Simulation summary

r²SCAN predicts that Mg₃CoPt₁₂ (P4/mmm, tetragonal) has a magnetic moment per atom of 0.00 μB per atom. r²SCAN+rVV10 predicts that SrZnSi (P6₃/mmc, hexagonal) has a magnetic moment per atom of 0.00 μB per atom. r²SCAN predicts that PbCeOS₂ (P4/nmm, tetragonal) has a magnetic moment per atom of 0.00 μB per atom. r²SCAN predicts that Cu₂(HF)₂(HF₂)F₂ (C2/c, monoclinic) has a magnetic moment per atom of 0.09 μB per atom. HSE predicts that Ni4Au2Ag3 (C2/m) (on the lattice of Pd4Au2Ag3) (remark: doubtful: the cell isn't fully relaxed) has a magnetic moment per atom of 0.45 μB per atom. r²SCAN+U predicts that MgFe₃Cr₂V(PO₄)₆ (P1, triclinic) has a magnetic moment per atom of 0.08 μB per atom. r²SCAN predicts that Ti₂NbC₃ (P3̄m1, trigonal) has a magnetic moment per atom of 0.00 μB per atom. r²SCAN gives Co₂AuCu₂In (P3m1, trigonal) (at p = 8 GPa) a magnetic moment per atom of 0.45 μB per atom. GGA-PBEsol gives Co₂Cu₃Pd₃ (Pmmm, orthorhombic) (1/1 superlattice) a magnetic moment per atom of 0.57 μB per atom. r²SCAN predicts that MoMnCo₆ (Pmm2, orthorhombic) has a magnetic moment per atom of 0.00 μB per atom. r²SCAN+U predicts that Cu₂NiTiO₄ (C2/m, monoclinic) has a magnetic moment per atom of 0.00 μB per atom. GGA-PBEsol gives U₂TlSe₆ (Immm, orthorhombic) (+2.4% biaxial strain parallel to (001)) (remark: doubtful: the k-mesh, or the interpolation on it, may be too coarse) a magnetic moment per atom of 0.39 μB per atom. r²SCAN+rVV10 predicts that Cs₃Cu₂HgCl₉ (P3̄m1, trigonal) has a magnetic moment per atom of 0.00 μB per atom. r²SCAN gives Y₂FeZn (P4/mmm, tetragonal) a magnetic moment per atom of 0.44 μB per atom. AM05+U predicts that Sr₂CrSbO₆ (C2/m, monoclinic) (↑↑↓) has a magnetic moment per atom of 0.10 μB per atom. r²SCAN gives Fe3Cr12S20 (P-1) a magnetic moment per atom of 0.74 μB per atom. r²SCAN+U+rVV10 gives TiV₂Cl₆ (C2/m, monoclinic) a magnetic moment per atom of 0.00 μB per atom. r²SCAN gives BaAu₄Al₄ (I4/m, tetragonal) a magnetic moment per atom of 0.00 μB per atom. r²SCAN predicts that CaAu₅Al (I4̄m2, tetragonal) has a magnetic moment per atom of 0.00 μB per atom. r²SCAN+U predicts that Fr₂MnF₆ (Fm3̄m, cubic) has a magnetic moment per atom of 0.33 μB per atom. r²SCAN+U+rVV10 gives RuVCl6 (P31m) a magnetic moment per atom of 0.12 μB per atom. r²SCAN predicts that Ba₃EuNb₂O₉ (P3̄m1, trigonal) has a magnetic moment per atom of 0.47 μB per atom. r²SCAN+rVV10 gives rock-salt TlCl (Fm-3m) a magnetic moment per atom of 0.00 μB per atom. r²SCAN gives CrRu3Si2 (P4/mmm) a magnetic moment per atom of 0.00 μB per atom. r²SCAN+U gives ZnTiMo(PO₄)₃ (R3c, rhombohedral) a magnetic moment per atom of 0.00 μB per atom. r²SCAN+U+rVV10 predicts that CsCo₂ScCl₈ (C2/m, monoclinic) has a magnetic moment per atom of 0.00 μB per atom. r²SCAN predicts that Co₉S₈ (Fm3̄m, cubic) (remark: the magnetic order is undecided) has a magnetic moment per atom of 0.00 μB per atom. r²SCAN+D3 gives A15 V3Ga (Pm-3n) (remark: in its own antiferromagnetic order) a magnetic moment per atom of 0.00 μB per atom. BEEF-vdW predicts that Pt₄NiAg (P4/mmm, tetragonal) (alternating spin-up and spin-down (110) planes) has a magnetic moment per atom of 0.00 μB per atom.